First-principles data

orthorhombic Pb2MgSe2Te in Immm / r2SCAN meta-GGA / unit cell volume: 338.8 Å³ / number of formula units Z: 2 / volume per atom: 28.23 Å³
tetragonal Y2AsPS8 in I-4m2 / SevenNet-l3i5 (machine-learned potential) / cell volume V (24 atoms): 612.6 Å³